r2SCAN+rVV10 gives Na3SbO (#36) a M_tot of 0.00 μB per formula unit.

revTPSS gives Ta2V3Si (#194) a magnetic moment per formula unit of 0.00 μB.